Simulation summary

r2SCAN meta-GGA predicts that a neutral F vacancy in YIrF6 (R-3) (F-rich) has an unrelaxed E_form of 5.37 eV and a ΔM_tot of 1 Bohr magnetons.
r2SCAN meta-GGA gives a neutral Ta vacancy in LaTa3O9 (P21/m) (site 4f at 0.48 0.01 0.7, Ta-rich) an unrelaxed E_form of 19.76 eV and a ΔM_tot of 1 Bohr magnetons.
r2SCAN meta-GGA gives the neutral V_Sc defect in cubic Fe6Sc12Sn (Im-3, cubic) (Sc-rich) an unrelaxed E_form of 2.86 eV and a ΔM_tot of 0.9 Bohr magnetons.
r2SCAN+rVV10 gives the neutral V_Ni defect in hexagonal Ni2SbTe2 (P63/mmc, hexagonal) (Ni-rich) an unrelaxed E_form of 1.23 eV and a ΔM_tot of 0.0 Bohr magnetons.
r2SCAN meta-GGA gives the neutral V_La defect in monoclinic Ba4La2O12RuSb (C2/m, monoclinic) (La-rich) an unrelaxed E_form of 13.33 eV.
r2SCAN meta-GGA predicts that the neutral V_Pd defect in hexagonal Li2Pd (P6/mmm, hexagonal) (Pd-rich) (remark: Another defect let the crystal relax to a form that is 4 meV per atom lower, so the crystal may be unstable, though in a metal so small a gain may come from the sampling of k-points) has an unrelaxed E_form of 1.88 eV and a ΔM_tot of 0.0 Bohr magnetons.
r2SCAN meta-GGA gives the neutral V_O defect in orthorhombic O8Sn3Ti (Immm, orthorhombic) (Wyckoff position 4g (0, 0.3, 0), O-rich limit) an unrelaxed E_form of 5.00 eV and a ΔM_tot of 0.0 Bohr magnetons.
r2SCAN meta-GGA predicts that a neutral Ge vacancy in Ti4Ge3Si (P21/m) (site 2e at 0.84 0.25 0.03, Ge-rich) has an unrelaxed E_form of 2.51 eV.
r2SCAN meta-GGA gives the neutral V_Ag defect in rhombohedral Ag2O11Ta4 (R-3c, rhombohedral) (Ag-rich) an unrelaxed E_form of 1.50 eV.
r2SCAN meta-GGA predicts that the neutral V_O defect in tetragonal O4RuSr (I41/a, tetragonal) (O-rich) has an unrelaxed E_form of 3.01 eV and a ΔM_tot of 0.0 Bohr magnetons.
r2SCAN meta-GGA predicts that a neutral La vacancy in B2 LaMg (Pm-3m) (La-rich) has an unrelaxed E_form of 2.17 eV.
r2SCAN meta-GGA gives the neutral V_Ba defect in orthorhombic BaGd2O4 (Pnma, orthorhombic) (Ba-rich) an unrelaxed E_form of 9.23 eV and a ΔM_tot of 1.9 Bohr magnetons.
r2SCAN+rVV10 gives the neutral V_H defect in monoclinic C8H8CdN6S2 (P21/c, monoclinic) (lattice site 4e, (x, y, z) = (0.28, 0.02, 0.84), at the H-rich chemical potential) an unrelaxed E_form of 3.02 eV and a ΔM_tot of 1 Bohr magnetons.
r2SCAN meta-GGA predicts that a neutral Ti vacancy in Cu2TiAl (Fm-3m) (Ti-rich) has an unrelaxed E_form of 1.63 eV and a ΔM_tot of 0.0 Bohr magnetons.
r2SCAN meta-GGA predicts that the neutral V_O defect in langasite-type barium niobium gallium silicate (Wyckoff position 6g (0.11, 0.89, 0.77), O-rich limit) has an unrelaxed E_form of 5.59 eV and a ΔM_tot of 0.0 Bohr magnetons.
r2SCAN meta-GGA predicts that the neutral V_Si defect in orthorhombic Sc7Si2Te2 (Imm2, orthorhombic) (Si-rich) has an unrelaxed E_form of 3.38 eV and a ΔM_tot of 0.1 Bohr magnetons.